Compound; Symmetry; Theory; E_hull [meV atom⁻¹]; Cohesive energy (E_coh) [eV atom⁻¹]; Density of states at the Fermi level [per eV per atom]; Bare Sommerfeld coefficient [mJ/(mol K²)]; Density ρ [g/cm3]; experimental value
V2Ni3Si; P63/mmc; r²SCAN; 0.0; 5.09; 0.46; 6.48; 7.26; -
ordered Zr0.5Ti0.5B2; Immm; r²SCAN; 49; 6.90; 0.11; 0.75; 5.33; -
fcc yttrium (Y); Fm-3m; r²SCAN; 87; 4.03; 1.64; 3.88; 4.45; Y (P63/mmc): cohesive energy = 4.37 eV per atom (0 K), Sommerfeld coefficient = 8.2 mJ/(mol K²), density = 4.47 g/cm³
YAgZn; P63/mmc; r²SCAN; 38; 3.17; 0.76; 5.40; 6.91; -